DFT results

Formula & Symmetry & Method & Formation energy [eV/atom] & expt. \\
\hline
orthorhombic Pb$_3$O$_2$(CO$_3$) & Pnma & r2SCAN+rVV10 & -1.4 & formation enthalpy = -273 kcal/mol (298 K) \\
orthorhombic Ca$_2$LaRh$_2$ & Immm & r²SCAN & -0.5 & - \\
trigonal InGa$_2$Al$_3$As$_6$ & P3m1 & r²SCAN & -0.5 & - \\
RbAgO2 & Pmmm & SCAN & -0.8 & - \\